Calculated properties

According to DFT-LDA, orthorhombic YMnFeAl2C in Pmmm (remark: doubtful: it includes the strain energy of another functional's geometry) has an energy of mixing from YMn2Al2C and YFe2Al2C in the P4/mmm structure of 4.523 meV/atom.